We ran DFT (r2SCAN) on the (110) V$_5$Ge$_2$B surface (I4/mcm, tetragonal) (remark: on the VGe side of (110), with the saddle 0.87 eV below the gas) and found that its NH$_3$ dissociation barrier starting from the gas-phase molecule at the r2SCAN level is 0.00 eV.